Calculated properties

CuIrAl4 (space group P4/mmm), 1 + 1 superlattice | PET-OMAD-S (machine-learned potential) | Voigt–Reuss–Hill shear modulus 35.65 GPa | Young's modulus E in the Hill approximation 96.27 GPa | isotropic Poisson ratio (VRH) 0.350 | v_L (polycrystal) 5.000 km s⁻¹ | transverse acoustic velocity v_T in polycrystalline form 2.402 km s⁻¹ | elastic-constant Debye temperature T_D 317.2 K
AlGa2Ni9 (space group P4/mmm, no. 123) | DFT-r2SCAN | electric field gradient V_zz at Ga 0.14 ×10²¹ V/m² | (V_xx − V_yy)/V_zz at the Ga site 0.00 | magnitude of e²qQ/h at the Ga site 0.569 MHz | highest Ga NQR frequency 0.284 MHz | electric field gradient V_zz at Al -0.09 ×10²¹ V/m² | (V_xx − V_yy)/V_zz at the Al site 0.00
alpha-O4SnW, W(4f) photoemission peak, reference: tungsten, in space group 229 | DFT-r2SCAN | binding energy E_B (E_VBM = 0) 33.89 eV | core-level shift 2.49 eV | core-level shift in the initial-state approximation 1.52 eV | final-state contribution to the core-level shift 0.97 eV
LaAgAlTaO6 (space group F-43m) | DFT-HSE06 | calculated smallest direct band-gap energy E_g,dir 4.68 eV | calculated E_g^SOC 4.17 eV